{"formula": "Sr2P2O5", "sg": "Immm", "case": "fixed Sr2B2O5 cell", "xc": "DFT-PBEsol", "mean NN distance [angstrom]": 1.759, "mean bond length between the P site and its 3 nearest neighbours [angstrom]": 1.589}
{"formula": "HfZr5N6", "sg": "C2/m", "xc": "DFT-r2SCAN", "C_abs/V of a small sphere in water (400–700 nm) [μm²/μm³]": 70, "C_abs/V of a small sphere in water (700–1350 nm) [μm²/μm³]": 0.57}
{"formula": "Ba4CuInBi4", "sg": "Pmmm", "xc": "DFT-r2SCAN", "volume per atom [Å3/atom]": 37.0}
{"formula": "Ca3WO6", "sg": "R-3", "case": "N substituting for O, 18f (0.03, 0.18, 0.9)", "xc": "DFT-HSE06", "remark": "further charges may be stable", "(+2/+3) charge transition level above the VBM [eV]": 0.45, "(+2/+3) charge transition level below the CBM [eV]": 4.42, "(+1/+2) charge transition level above the VBM [eV]": 1.69, "(+1/+2) charge transition level below the CBM [eV]": 3.19, "(−1/+1) charge transition level above the VBM [eV]": 1.92, "(−1/+1) charge transition level below the CBM [eV]": 2.95}
{"formula": "Cs2Ca(CO3)2", "sg": "R-3m", "xc": "DFT-r2SCAN", "convex hull distance ΔE_hull [meV per atom]": 0.0, "atomization energy per atom [eV atom⁻¹]": 5.38, "crystallographic density Dx [g/cc]": 3.90}
{"formula": "amorphous Ti0.6Zn0.4O1.6/GaN", "xc": "dielectric-dependent PBE0", "remark": "a learned potential made the glass", "computed electronic band gap of the insulating layer [eV]": 4.931}
{"formula": "Fe2Sb", "sg": "P4/nmm", "xc": "DFT-r2SCAN", "remark": "metallic, and in good metals electrons carry most of the heat", "bulk/shear modulus ratio": 2.03, "longitudinal speed of sound [km s⁻¹]": 4.41, "transverse wave speed cT [km s⁻¹]": 2.41, "average speed of sound [km s⁻¹]": 2.68, "Debye characteristic temperature [K]": 315, "minimum lattice thermal conductivity κ_min [W/m-K]": 0.80}
{"formula": "CaMg30CoO32", "sg": "P4/mmm", "xc": "r2SCAN+U", "effective electron mass in the c direction [m_0]": 22}
{"formula": "ZnMo2O7", "sg": "P21", "xc": "DFT-r2SCAN", "elastic tensor component C46 [GPa]": 0.5}
{"formula": "Sc5Ge2As", "sg": "I4/mcm", "xc": "DFT-r2SCAN", "scandium 3d occupation number per atom": 1.9, "centroid of the occupied Sc 3d PDOS (EF = 0) [eV]": -1.67, "germanium 4s occupation number per atom": 1.4, "centroid of the occupied Ge 4s PDOS (EF = 0) [eV]": -8.86, "germanium 4p occupation number per atom": 3.3, "centroid of the occupied Ge 4p PDOS (EF = 0) [eV]": -2.68}
{"formula": "Fr2NaScBr2Cl4", "sg": "I4/mmm", "case": "on the lattice of Fr2AgScBr2Cl4", "xc": "DFT-PBEsol", "lowest optical phonon frequency at Γ (imaginary shown as negative) [1/cm]": 25.43, "average electronic part of the relative permittivity": 3.306, "static refractive index n(0) averaged over directions": 1.818, "birefringence (ne − no)": 0.019}
{"formula": "K0.5Na0.5NbO3/K0.5Ag0.5NbO3 heterojunction, coherently strained to (001)-oriented SrTiO3", "xc": "a dielectric-dependent hybrid+SOC", "remark": "this method failed a lab check: barrier for electrons", "conduction-band offset (K0.5Ag0.5NbO3 minus K0.5Na0.5NbO3) [eV]": -0.046}
{"formula": "Ag9O2F14", "sg": "P1", "xc": "r2SCAN+rVV10", "shortest Ag–O distance [angstrom]": 2.05, "shortest Ag–F distance [angstrom]": 2.07}
{"formula": "cubic antiperovskite K3OI", "case": "native O interstitial, at the allowed chemical potentials that minimize its formation energy", "xc": "r2SCAN+rVV10 with HSE06 band edges", "remark": "further charges may be stable", "defect formation energy at mid-gap [eV]": 0.71}
{"formula": "La2NiPdZn4", "sg": "Amm2", "xc": "DFT-r2SCAN", "bare intraband plasma frequency ħω_p [eV]": 3.96, "minimum principal-axis bare plasma energy ħω_p,min [eV]": 3.08, "lowest plasmon energy ħω_pl [eV]": 12.19, "solar absorptance of an opaque sample [%]": 41, "visible light transmittance of a 10 nm film [%]": 19, "bandwidth of hyperbolic dispersion [eV]": 0.00}
{"formula": "Y3Bi5O12", "sg": "I-43m", "xc": "DFT-r2SCAN", "hydrostatic pressure coefficient of the energy gap [meV/GPa]": -21.0, "computed ∂Eg/∂(ln V) [eV]": 1.46, "computed slope of the minimum direct gap vs. ln(V/V0) [eV]": 1.56, "modulus of hydrostatic compression [GPa]": 69.8}
{"formula": "Mg2HfVO6", "sg": "P1", "xc": "r2SCAN+U", "m(V) [μ_B]": 0.77}
{"formula": "Na2PaUS6", "sg": "P21/c", "xc": "DFT-r2SCAN", "shortest U–S distance [angstrom]": 2.61, "shortest Pa–S distance [angstrom]": 2.63, "shortest Na–S distance [angstrom]": 2.89}
{"formula": "CsKGeTe3", "sg": "P-1", "xc": "r2SCAN+rVV10", "shortest Ge–Te distance [angstrom]": 2.53, "shortest K–Te distance [angstrom]": 3.43, "shortest Cs–Te distance [angstrom]": 3.79}
{"formula": "PtCu2", "sg": "I41/amd", "xc": "DFT-r2SCAN", "ε2 at 3 eV excluding the intraband (Drude) term": 11, "ε2 at 5 eV excluding the intraband (Drude) term": 5.1}
{"formula": "AgIn4AlSe8", "sg": "P-42m", "case": "at 300 K", "xc": "r2SCAN+rVV10", "lattice thermal conductivity κL in the a direction [W/m-K]": 2.1, "κL along b [W/m-K]": 2.1, "κ_lat (c axis) [W/m-K]": 0.85}
{"formula": "Mg3Si2O5(OH)4", "sg": "P31m", "case": "at 300 K", "xc": "r2SCAN+rVV10", "ω at 90% κph accumulation [1/cm]": 240}
{"formula": "AuScO2", "sg": "R-3m", "case": "Cr substituting for Sc", "xc": "r2SCAN, against HSE06's band edges", "acceptor ionization energy [eV]": 2.84, "ionisation energy of the defect's deepest level with respect to the closer band edge [eV]": 0.12}
{"formula": "GdMnNi2Cu2 (221) surface", "sg": "Cmmm", "xc": "DFT-r2SCAN", "specific surface energy [J/m^2]": 1.71}
{"formula": "PTeSe3", "sg": "P21/c", "xc": "r2SCAN+rVV10", "convex hull distance ΔE_hull [meV per atom]": 65, "atomization energy per atom [eV atom⁻¹]": 2.83, "crystallographic density Dx [g/cc]": 4.48, "formation energy E_f calculated with spin–orbit coupling (SOC) [eV atom⁻¹]": -0.002}
{"formula": "SbGaS3", "sg": "R3m", "xc": "rev-vdW-DF2", "computed direct gap Eg,dir [eV]": 0.686}
{"formula": "Ca2ZnAl", "sg": "Amm2", "xc": "DFT-r2SCAN", "zinc 3d occupation number per atom": 10, "centroid of the occupied Zn 3d PDOS (EF = 0) [eV]": -7.15, "aluminum 3p occupation number per atom": 3.4, "centroid of the occupied Al 3p PDOS (EF = 0) [eV]": -1.48}
{"formula": "non-crystalline Se92Sn8", "xc": "r2SCAN+rVV10", "remark": "a learned potential made the glass", "high-frequency relative permittivity (ε∞)": 7.65, "static dielectric constant κ": 10.1}
{"formula": "YZr3C2S2", "sg": "P3m1", "case": "(11-20) surface, 6.9 Å film", "xc": "DFT-HSE06", "computed bandgap [eV]": 0.00}
{"formula": "LiAg4Cl7", "sg": "Cm", "xc": "DFT-HSE06", "computed single-spin-channel band gap [eV]": 3.86}
{"formula": "Sr2LuRuO6", "sg": "P21/c", "xc": "PBEsol+DMFT at 600 K", "magnetic-ion contribution to the states at the poorer edge of the DMFT gap (0 if there is no gap or a wide band sets it) [%]": 51}
{"formula": "C5H10N2O", "sg": "Cc", "xc": "r2SCAN+rVV10", "specific heat at constant volume at 298 K [J g⁻¹ K⁻¹]": 1.36}